First-principles data

At the r²SCAN level, an interstitial Ga atom (Gaᵢ) in ordered TiGe₀.₅Si₁.₅ (#59) (remark: with one Si atom pushed out of its site) shows a V(host + one Ga atom) − V(host) of 23.2 Å3.